1. Ag$_4$SiO$_4$ (P4$_2$/n, no. 86): DD-RSH-CAM with spin-orbit coupling theoretical excess of the least direct gap over the band gap by DD-RSH-CAM 0.54 eV
2. ZrIBr (P31m, no. 157): DD-RSH-CAM with spin-orbit coupling theoretical excess of the least direct gap over the band gap by DD-RSH-CAM 0.14 eV
3. BeAl$_4$S$_7$ (Cc, no. 9): DD-RSH-CAM theoretical excess of the least direct gap over the band gap by DD-RSH-CAM 0.06 eV
4. LiCaCuSiS$_4$ (P3$_1$, no. 144): DD-RSH-CAM with spin-orbit coupling theoretical excess of the least direct gap over the band gap by DD-RSH-CAM 0.09 eV